TlCuZn12S14 (P1) by r2SCANh -> unit cell volume (28 atoms) 558.0 Å³
Pt4GeSi3 (R3m) by vdW-DF-C09 -> unit cell volume (hexagonal axes, 24 atoms) 368.2 Å³
rhombohedral Ag3NbSeTe3 (R3m) by r2SCAN -> unit cell volume (hexagonal axes, Z = 3) 773.8 Å³, volume per atom 32.24 Å³
Ba2Zr3MoF20 (P1) by r2SCAN -> unit cell volume (Z = 1) 395.2 Å³
rutile lead dioxide by r2SCAN -> unit cell volume (6 atoms) 85.09 Å³
CsCl-type PdMg by PBE -> unit cell volume 33.17 Å³, number of formula units Z 1
rhombohedral SrBiCdFeO6 (R3) by r2SCAN+U -> unit cell volume (hexagonal axes) 386.4 Å³, number of formula units Z 3
monoclinic BaPt(PO4)2 (C2/m) by r2SCAN -> unit cell volume 324.7 Å³, number of atoms in the cell 24
tetragonal AcZnPO (P4/nmm) by HSE06 -> unit cell volume 155.8 Å³, number of formula units Z 2, volume per atom 19.48 Å³
tetragonal Ag2HgGeTe4 (I-42m) by r2SCAN -> unit cell volume 516.7 Å³, number of formula units Z 2
monoclinic InGa2PSb2 (Cm) by PET-OMat-S (machine-learned potential) -> unit cell volume (12 atoms) 348.1 Å³, volume per atom 29.01 Å³
BTe (Fmm2) by PBEsol+D3(BJ) -> unit cell volume (Z = 8) 318.1 Å³